We ran SevenNet-l3i5 (machine-learned potential) on CaBi2TiO6 (space group P-6m2) and found that its cell volume (Z = 1) is 154.5 Å³ and its volume per atom is 15.45 Å³.